Formula & Space group & Functional & Result \\
\hline
CsPd2Te3 & No. 164 & r2SCAN+rVV10 shifted to the HSE06 gap & ordinary refractive index at 589 nm 4.38; c-axis refractive index at 589 nm 3.29 \\
Tl2UV2S6 & C2/m & r2SCAN shifted to the HSE06 gap & refractive index along the b axis at 589 nm 2.77; 589 nm refractive index for polarization 8° off the c-axis 2.81; refractive index (589 nm, nearly ⊥ bc plane) 3.29 \\
Sc2Br2Cl & No. 12 & r2SCAN+rVV10 shifted to the HSE06 gap & refractive index along the b axis at 589 nm 1.73; index of refraction at 589 nm almost perpendicular to the ab-plane 1.61; n (λ = 589 nm, E at 5° to a) 1.99 \\
LiSbS2 & No. 148 & r2SCAN shifted to the HSE06 gap & ordinary refractive index at 589 nm 3.16; c-axis refractive index at 589 nm 2.91 \\
K2Pb2TeS2 & No. 12 & r2SCAN shifted to the HSE06 gap + SOC & 589 nm refractive index for polarization 49° off the c-axis 3.54; refractive index along the b axis at 589 nm 2.34; n (λ = 589 nm, E at 26° to a) 2.53 \\
CaAgSeI & R-3m & r2SCAN+rVV10 shifted to the HSE06 gap & ordinary refractive index at 589 nm 2.42; c-axis refractive index at 589 nm 2.46 \\
RbCeTe4 & P4/nbm & r2SCAN+rVV10 shifted to the HSE06 gap & ordinary refractive index at 589 nm 4.01; c-axis refractive index at 589 nm 2.63 \\
CuC4N2H4Cl2 & No. 12 & r2SCAN+rVV10 shifted to the HSE06 gap & 589 nm refractive index for polarization 4° off the c-axis 1.79; refractive index along the b axis at 589 nm 2.02; refractive index (589 nm, nearly ⊥ bc plane) 2.04 \\